formula; space group; case; theory; result; measured
triclinic C10H17; No. 2; scheme: MBD, parts: chains; HSE06 without dispersion (on r2SCAN+D3's structures); binding energy of chains in HSE06 without a dispersion term -17 meV/Å; -
Al2TeSCl2; Cm; -; r2SCAN+rVV10; "nearest neighbours (Al–Cl) 2.10 Å; nearest neighbours (Al–S) 2.33 Å; nearest neighbours (Al–Te) 2.60 Å"; -
tetragonal Fe2MnAl; No. 139; -; the RPA on formation and cohesion (on r2SCAN's orbitals); cohesive energy by the RPA 3.63 eV per atom; -
MoN (11-20)/RbTmO2 (0001); -; -; r2SCAN+rVV10; "shortest distance across 3.23 Å; interface dipole 3.28 eV"; -
trigonal Ba2LaSe3; No. 164; -; r2SCAN+rVV10; "elastic constant (C11) 85.9 GPa; elastic constant (C12) 26.5 GPa; elastic constant (C13) 38.9 GPa; elastic constant (C33) 79.3 GPa; elastic constant (C44) 42.2 GPa; elastic constant (C14) 17.9 GPa"; -
monoclinic Y2MnScS6; No. 14; -; r2SCAN; "mean phonon frequency (Y) 131 cm-1; mean phonon frequency (Mn) 187 cm-1; mean phonon frequency (Sc) 214 cm-1; mean phonon frequency (S) 233 cm-1"; -
rhombohedral UI2F; No. 160; -; r2SCAN+rVV10; "energy above hull 0.0 meV/atom; cohesive energy 4.65 eV/atom; density 6.94 g/cm³; formation energy with spin-orbit coupling -2.143 eV/atom"; -
orthorhombic Ti4GaN2; No. 63; -; r2SCAN; "interband ε2 (3 eV) 14; interband ε2 (5 eV) 8.6"; -
columbium (Nb); -; no spin; r2SCAN; "density 8.57 g/cm³; cohesive energy 6.43 eV/atom; states at Fermi level 1.418 per eV per atom"; "Nb (Im-3m): cohesive energy = 172.5 kcal/mol (heat of atomization); Nb (cubic, Im-3m): density = 8.57 g/cm³ (298 K)"
rhombohedral SrNi12Si6; No. 166; -; r2SCAN; "states at the Fermi level per eV per atom of its element (Sr 4d) 0.67; states at the Fermi level per eV per atom of its element (Ni 3d) 0.51; states at the Fermi level per eV per atom of its element (Si 3p) 0.36"; -
trigonal Ga2Al2N3As; No. 156; +3% biaxial strain in the (0001) plane; PBEsol; lowest optical phonon at the zone centre (negative if imaginary) 59.32 cm⁻¹; -
monoclinic Nd2MgSnO6; No. 14; -; HSE06; lattice thermal conductivity in its best direction at 300 K by the Boltzmann equation in HSE06 5.11 W/(m K); -
tetragonal Ag2CuSiTe4; No. 121; +2% uniaxial strain along [001]; r2SCAN; "density of states within about 0.2 eV of the Fermi level 0.468 states/eV per atom; energy relative to the unstrained cell 1.056 meV/atom; uniaxial stress, positive in tension 0.682 GPa"; -
trigonal Sc2TiAs3; No. 164; -; PBEsol; density of states within about 0.2 eV of the Fermi level 0.409 states/eV per atom; -
hexagonal TbRh3B2; No. 191; -; r2SCAN; "reflectance (450 nm) 48 %; reflectance (550 nm) 53 %; reflectance (633 nm) 58 %; reflectance (650 nm) 60 %"; -
Cu2CdSnS4; Pmn21; -; Boltzmann equation in r2SCAN+rVV10; "share of the lattice thermal conductivity that is tunnelling between modes at 300 K by the Boltzmann equation in r2SCAN 2.32 %; ratio of the lattice thermal conductivity in r2SCAN with dispersion forces at 300 K in the best direction to that in the worst 1.3; lattice thermal conductivity in r2SCAN with dispersion forces at 300 K in the worst direction 4.75 W/(m K); mean width of the phonons, as a share of their frequency, in r2SCAN with dispersion forces at 300 K 1.7 %; mean lattice thermal conductivity at 300 K by the Boltzmann equation in r2SCAN 5.55 W/(m K)"; -
orthorhombic Rh2Sn; No. 62; -; r2SCAN; "elastic constant (C11) 287 GPa; elastic constant (C12) 151 GPa; elastic constant (C13) 129 GPa; elastic constant (C22) 270 GPa; elastic constant (C23) 175 GPa; elastic constant (C33) 318 GPa"; -
Sr2CaBr6; C2/m; +1.5% uniaxial strain along [001]; rev-vdW-DF2; volume 34.2 Å³/atom; -
tetragonal AuPb3; No. 121; -; r2SCAN; "colour CIELAB (L*) 88; colour CIELAB (a*) 1; colour CIELAB (b*) 1; colour CIELAB (C*) 1"; -
orthorhombic ScZrZn3; No. 63; -; r2SCAN; formation energy -0.34 eV/atom; -
orthorhombic Pb3Ge5; No. 38; -; r2SCAN; lowest optical phonon at the zone centre (negative if imaginary) 24.70 cm⁻¹; -
triclinic CsRb2GaF6; No. 2; -; PBEsol; "transverse speed of sound in a polycrystal 1.333 km/s; elastic Debye temperature 167.5 K"; -
orthorhombic Ba2CdPaS5; No. 36; -; r2SCAN+rVV10; sizes of spin moments (with spin-orbit coupling, Pa) 0.83 μB; -
LaPd4Ge2; P42/mnm; (001) surface, 5.9 Å film; WC; work function 3.57 eV; -